La$_4$YMg$_2$ [R-3m] was studied in r²SCAN, where its optical dielectric constant (real part, 633 nm) equals -12 and its imaginary dielectric function ε$_2$(633 nm) equals 21. Within r²SCAN, Er$_7$Au$_2$Te$_2$ [C2/m] is found to have an erbium 5d density of states at the Fermi energy per eV per erbium atom of 0.71, a gold 5d density of states at the Fermi energy per eV per gold atom of 0.065, a tellurium 5s density of states at the Fermi energy per eV per tellurium atom of 0.009 and a tellurium 5p density of states at the Fermi energy per eV per tellurium atom of 0.045. KZr$_2$Se$_6$ [Immm] was studied in r2SCAN+rVV10, where its density of states at the Fermi level equals 0.074 per eV per atom. Within r²SCAN, Ca2YNbO6 [P21/c] is found to have a vibrational free energy at 50 K of 60 meV/atom, a vibrational free energy at 100 K of 58 meV/atom, a vibrational free energy at 200 K of 49 meV/atom, a vibrational free energy at 298 K of 31 meV/atom, a vibrational free energy at 600 K of -60 meV/atom and a vibrational free energy at 1000 K of -238 meV/atom. The (02-21) surface of CrGa [R-3m] (ending in 2 Ga over 2 Cr) was studied in r²SCAN, where its mean surface excess energy per unit area equals 1.49 J/m^2 and its average tensile surface stress (τ$_{11}$ + τ$_{22}$)/2 equals 0.4 N/m. The (100) surface of pyrite-type MgSe2 [Pa-3] was studied in RPBE, where its E$_{ad}$ of H using RPBE equals 0.86 eV. Within isotropic Eliashberg theory in r2SCAN, LiSc$_3$Ru$_2$ [P4/mmm] is found to have a T$_c$ (isotropic Migdal–Eliashberg) of 0.0 K. Ag$_5$PSe$_6$ [C2/m] was studied in r²SCAN, where its density of states at the Fermi level equals 0.44 per eV per atom.